ScYO2 (scandium yttrium oxide) [#166], lattice parameters set to LaYO2 values by HSE06 → calculated band gap 0.00 eV